Simulation summary

PBEsol gives TiSSe (#156) a computed bandgap of 0.0 eV. PBE predicts that defect chalcopyrite HgGa2Te4 has an average electron effective mass of 0.08 m₀. VASP (PBEsol with hybrid band edges) predicts that aluminum-doped 4H-SiC with a doping concentration of 10^20.7 cm⁻³, grown at 1500 °C and anion share 1 has a log10 of the free hole concentration p in cm⁻³ of 17.27, an acceptor ionization energy of 0.354 eV and a supersaturation (μ − μ_sat) of 0.752 eV. r2SCAN+rVV10, from the Fermi surface gives Zr2SnSb3 (#26) an average plasma frequency ωp of 2.76 eV.